Computed values

a-Al34.8La5.2O60 | r2SCAN+rVV10 (remark: a learned potential made the glass) | vibrational entropy at 300 K: 1.79 k_B per atom | zero-point energy: 86.0 meV/atom
Ti3CoTe6 in No. 148 | DFT-r2SCAN | energy above hull: 51 meV/atom | cohesive energy: 3.93 eV/atom | states at Fermi level: 0.49 per eV per atom | unenhanced Sommerfeld coefficient: 11.7 mJ/(mol K²) | density: 6.49 g/cm³ | formation energy with spin-orbit coupling: -0.688 eV/atom